{"compound": "1T-MoS2(01-11) surface", "space_group": "P-3m1, trigonal", "method": "r²SCAN+rVV10", "remark": "perhaps lowered by a distortion", "surface energy [J m⁻²]": 0.30}
{"compound": "Ag3In(PO4)2", "space_group": "C2/m, monoclinic", "method": "HSE06", "calculated E_gap [eV]": 2.98}
{"compound": "Sr2CaZn2", "space_group": "P4/mbm, tetragonal", "method": "r2SCAN", "remark": "metallic, and in good metals electrons carry most of the heat", "B/G": 2.39, "longitudinal wave velocity [km/s]": 3.36, "speed of sound (transverse waves) [km/s]": 1.74, "average elastic wave velocity vm [km/s]": 1.95, "Debye temperature TD [K]": 180, "amorphous limit of the lattice thermal conductivity [W/m-K]": 0.37}
{"compound": "SbSe", "space_group": "Imm2", "system": "holes", "method": "r²SCAN + SOC", "remark": "The undoped crystal's own electrons and holes change the coefficient by 10 μV/K or more up to 10²⁰ per cm³ at 300 K, up to 10²⁰ at 600 K and up to 10²⁰ at 900 K, and the second set's often at heavier doping and lower temperature too. Those values, of which some even have their sign reversed, hang on the overlap, and on giving electrons and holes the same relaxation time. r2SCAN can close a real gap. HSE06 gives these bands a gap of 0.02 eV", "maximum power factor per unit relaxation time (PF/τ) for Seebeck magnitudes ≥ 100 μV/K at 300 K [×10¹⁰ W/(m K² s)]": 14, "maximum power factor per unit relaxation time (PF/τ) for Seebeck magnitudes ≥ 100 μV/K at 600 K [×10¹⁰ W/(m K² s)]": 54}
{"compound": "PtRuO4", "space_group": "I4_1md, tetragonal", "method": "r2SCAN", "average spin moment per Ru atom including induced moments [μ_B]": 1.62}
{"compound": "Mo0.897W0.103S2", "space_group": "R3m", "system": "random alloy", "method": "HSE06", "calculated Eg (with SOC) [eV]": 1.43, "lowest direct bandgap Eg^dir at the computed k-points [eV]": 2.15, "calculated Eg bowing factor [eV]": 0.07}
{"compound": "AlN", "system": "substitutional Y impurity at the Al site paired with a substitutional Be impurity at the Al site (YAl–BeAl)", "method": "HSE06", "association energy (Fermi level in the middle of the gap, energy cost of separating the pair) [eV]": 0.17, "association energy (Fermi level at the conduction band minimum, energy cost of separating the pair) [eV]": 0.17, "association energy (neutral defects, energy cost of separating the pair) [eV]": 0.28}
{"compound": "RbKSe", "space_group": "P4/nmm", "method": "HSE06", "calculated minimum direct band gap [eV]": 2.735}
{"compound": "La2SiO4Te", "space_group": "Pbcm, orthorhombic", "system": "at 600 K", "method": "r2SCAN", "κL [W/m-K]": 1.4, "phonon thermal conductivity of the isotopically pure crystal [W/m-K]": 1.4, "lattice thermal conductivity at a grain size of 100 nm [W/m-K]": 1.3, "lattice thermal diffusivity (D_lat) [mm²/s]": 0.62, "CV/V [MJ/(m³ K)]": 2.26, "heat-capacity-weighted phonon–phonon linewidth in per cent of frequency": 3.4}
{"compound": "TiVRuAl", "space_group": "F-43m, cubic", "method": "r2SCAN", "mean atomic volume [Å³ per atom]": 14.5}
{"compound": "junction between β-(Al0.25Ga0.75)2O3 and β-Al0.25In0.25Ga1.5O3 on a (010) β-Al0.25In0.25Ga1.5O3 substrate", "method": "a dielectric-dependent hybrid + SOC", "electron barrier from β-(Al0.25Ga0.75)2O3 into β-Al0.25In0.25Ga1.5O3 [eV]": -0.449, "calculated energy gap of β-(Al0.25Ga0.75)2O3 [eV]": 5.315, "calculated energy gap of β-Al0.25In0.25Ga1.5O3 [eV]": 4.944}
{"compound": "SrCaVF6", "space_group": "P-31c, trigonal", "method": "r²SCAN+U", "EFG tensor eigenvalue Vzz for Sr [×10²¹ V/m²]": -0.26, "(Vxx − Vyy)/Vzz at the Sr site": 0.00, "abs(CQ) for Sr [MHz]": 1.90, "frequency of the uppermost Sr NQR line [MHz]": 0.317, "EFG tensor eigenvalue Vzz for Ca [×10²¹ V/m²]": 2.22, "(Vxx − Vyy)/Vzz at the Ca site": 0.00}
{"compound": "C7H7NO5U", "space_group": "P-1, triclinic", "method": "r²SCAN+rVV10", "shear modulus μ [GPa]": 10.9, "Young modulus [GPa]": 27.3, "transverse contraction ratio": 0.26, "density [g/cm^3]": 3.27, "hydrostatic bulk modulus [GPa]": 16.4, "universal anisotropy index A^U": 2.7}
{"compound": "rutile SnO2", "method": "r2SCAN", "low-frequency dielectric constant": 11.1, "expt.": "static permittivity = 12.5"}
{"compound": "YMgPdPt", "space_group": "F-43m", "method": "r2SCAN", "minimum Mg–Pd interatomic distance [angstrom]": 2.90, "minimum Y–Pd interatomic distance [angstrom]": 2.90, "minimum Y–Pt interatomic distance [angstrom]": 2.90}
{"compound": "Hf2Nb4C3S3", "space_group": "C2/c", "method": "r2SCAN", "Hf 5d PDOS per atom integrated over occupied states": 3.0, "Nb 4d PDOS per atom integrated over occupied states": 4.1, "barycentre of the filled part of the Nb 4d band referenced to the Fermi energy [eV]": -3.85, "C 2p PDOS per atom integrated over occupied states": 3.3, "barycentre of the filled part of the C 2p band referenced to the Fermi energy [eV]": -4.56, "S 3p PDOS per atom integrated over occupied states": 4.6}